DFT results

Within DFT (r2SCAN), Sm$_2$Co$_9$Ga$_8$ in R-3m, #166 (remark: 4f moments left out) is found to have a net moment per formula unit of 0.00 μB.
Within vdW-DF-cx, As$_3$Se$_2$S in P-3m1, #164 is found to have a net moment per formula unit of 0.00 μB.
CaLaFeTaO$_6$ in Pc, #7 was studied in r2SCAN+U, where its net moment per formula unit equals 0.00 μB.
Within DFT (r2SCAN), MgScTi$_2$CN$_3$ in R3m, #160 is found to have a net moment per formula unit of 0.00 μB.
Sr$_3$Ni$_4$ in P-3m1, #164 was studied in r2SCAN+rVV10 (remark: the magnetic order is undecided), where its net moment per formula unit equals 0.40 μB.
Within r2SCAN+rVV10, TlCu2OsCl8 in P-1 is found to have a net moment per formula unit of 0.00 μB.
Within DFT (PBEsol), Mn$_2$Fe$_4$PtNi$_5$ in Pmm2, #25 (remark: another spin order may be lower) is found to have a net moment per formula unit of 17.75 μB.
Pd$_2$CuAuBe in P4/nmm, #129 was studied in DFT (r2SCAN), where its net moment per formula unit equals 0.00 μB.
Mg6TiO8 in Fm-3m was studied in r2SCANh, where its net moment per formula unit equals 0.00 μB.
Nb$_6$IrAl in Pm-3, #200 was studied in DFT (r2SCAN), where its net moment per formula unit equals 0.00 μB.
Within r2SCAN+rVV10, BeThO3 in P21/m is found to have a net moment per formula unit of 0.00 μB.
Within DFT (r2SCAN), Ni2InCrO5 in Cmcm is found to have a net moment per formula unit of 0.00 μB.
Sr$_5$Al$_5$Ge in P-6m2, #187 was studied in r2SCAN+rVV10, where its net moment per formula unit equals 0.00 μB.
W$_2$Cr$_4$GeSi in P4/mmm, #123 was studied in DFT (PBEsol) (remark: another spin order may be lower), where its net moment per formula unit equals 2.73 μB.
Within vdW-DF-C09, Y$_5$IrRhO$_{12}$ in C2, #5 (remark: another spin order may be lower) is found to have a net moment per formula unit of 0.72 μB.
Within v2-sregTM, LiMoCl6 in R-3 (remark: another spin order may be lower) is found to have a net moment per formula unit of 1.00 μB.